Simulation summary

formula & symmetry & method & result \\
\hline
tetragonal Hf3ZrC2N2 & P4mm, No. 99 & PBE & unit cell volume (8 atoms) 97.96 Å³; volume per atom 12.25 Å³ \\
monoclinic TlPd2F8 (thallium palladium fluoride) & C2/c, No. 15 & r2SCAN & cell volume 683.3 Å³; number of atoms in the cell 44 \\
triclinic CuIn4O3(OH)9 & P1, No. 1 & r2SCAN+rVV10 & unit cell volume 244.4 Å³; number of atoms in the cell 26 \\
rhombohedral Na2CaSnCl6 (sodium calcium tin chloride) & R3, No. 146 & r2SCAN & unit-cell volume (hexagonal axes) 812.5 Å³; number of formula units Z 3; volume per atom 27.08 Å³ \\
rhombohedral TaSe2 (tantalum(IV) selenide) & R-3m, No. 166 & LDA & conventional cell volume (hexagonal axes) 187.9 Å³; number of atoms in the cell 9; volume per atom 20.88 Å³ \\
monoclinic K4Sr2TiAs4 (potassium strontium titanium arsenide) & Cc, No. 9 & r2SCAN+rVV10 & unit cell volume 1392 Å³; number of formula units Z 4 \\
rhombohedral NaLiNb2O6 (sodium lithium niobium oxide) & R3, No. 146 & AM05 & volume of the conventional unit cell (hexagonal axes) 343.5 Å³; number of atoms in the cell 30; volume per atom 11.45 Å³ \\
tetragonal Rb4GaBr5 (rubidium gallium bromide) & I4, No. 79 & HSE06 & cell volume V (20 atoms) 814.0 Å³ \\
KBSi2O6 & P212121 & PBEsol & cell volume (40 atoms) 491.8 Å³ \\
L12 TiPd3 & Pm-3m, No. 221 & EAM (force field) & conventional cell volume (Z = 1) 62.91 Å³ \\
Y2FeAu & P4/mmm & r2SCAN & unit-cell volume 88.28 Å³; number of atoms in the cell 4 \\
orthorhombic Rb5CeO4 (rubidium cerium oxide) & Cmmm, No. 65 & r2SCAN+rVV10 & conventional cell volume (Z = 2) 583.2 Å³ \\